At the DFT (PBEsol) level, rhombohedral BiSbMnFeO$_6$ in R3 shows a volume of the conventional unit cell (hexagonal axes) of 352.7 Å³ and a number of formula units Z of 3.
At the DFT (PBEsol) level, monoclinic Mo$_5$Nb$_2$TaC$_8$ in Pm shows a volume of the unit cell (Z = 1) of 169.3 Å³ and a volume per atom of 10.58 Å³.